LiSrPdP2 [I-4m2, No. 119] / r²SCAN / plasma energy ħω_p: 4.17 eV / rms Fermi velocity ⟨v_F²⟩^(1/2): 7.15 ×10⁵ m/s / ρ0λ product: 20.2 ×10⁻¹⁶ Ω m² / minimum plasma frequency: 4.09 eV / plasma frequency along the direction where it is highest: 4.33 eV / ρλ product along the best axis: 18.6 ×10⁻¹⁶ Ω m²
HfRuIr2 [P4/mmm] / r²SCAN / cell volume per atom: 15.2 Å³/atom